Computed values

When λ-MnO2 is calculated with r2SCAN, the unit-cell volume is 514.6 Å³ and the number of formula units Z is 16. When O12 Re1 Sc6 in No. 148 is calculated with r2SCAN, the unit-cell volume (hexagonal axes, Z = 3) is 644.7 Å³. When Co7 Fe1 in No. 187 is calculated with r2SCAN, the unit cell volume (8 atoms) is 86.56 Å³. We ran MACE-MPA-0 (machine-learned potential) on Cr1 P1 in No. 194 and found that its cell volume V (4 atoms) is 61.89 Å³. We ran r2SCAN on In1 N4 Sc2 Y1 in No. 139 and found that its cell volume V is 202.4 Å³ and its number of formula units Z is 2. We ran r2SCAN on Ga2 Mg1 O6 Sn1 in No. 146 and found that its volume of the conventional unit cell (hexagonal axes) is 312.3 Å³ and its number of atoms in the cell is 30. We ran AM05 on In2 Pd1 in No. 225 and found that its unit cell volume is 257.0 Å³, its number of atoms in the cell is 12 and its volume per atom is 21.41 Å³. We ran r2SCAN on O3 Sr5 in No. 147 and found that its cell volume is 1686 Å³ and its number of formula units Z is 8.